Computed values

compound	space group	system	method	result
diamond-cubic Ge	Fd-3m	Ge vacancy	HSE06 hybrid DFT	(−3/−4) CTL above the VBM 0.71 eV; (−3/−4) CTL below the CBM 0.04 eV
orthorhombic Mn4Fe3Al	#71	(112) surface	r2SCAN meta-GGA	workfunction 4.20 eV